Calculations on HfNbIr$_2$ [P4/mmm] with DFT-r2SCAN yield a states at the Fermi level of 0.75 per eV per atom.